| Formula | Symmetry | Method | Result |
|---|---|---|---|
| BaCa2P2 | P-3m1 | PET-OMAD-S (machine-learned potential) | volume of the unit cell (Z = 1) 149.6 Å³; volume per atom 29.92 Å³ |
| Ti4C2ON | P2/m | DFT (r2SCAN) | volume of the unit cell (Z = 1) 79.04 Å³ |
| SrNiC | C2/m | DFT (r2SCAN) | volume of the unit cell (54 atoms) 974.2 Å³; volume per atom 18.04 Å³ |
| SrS4 | C2 | DFT (r2SCAN) | volume of the unit cell (Z = 2) 270.2 Å³; volume per atom 27.02 Å³ |